[DFT-r2SCAN] Tb3Cu4Si4 [Immm]: phonon energy below which half of the resistivity at 77 K lies = 13 meV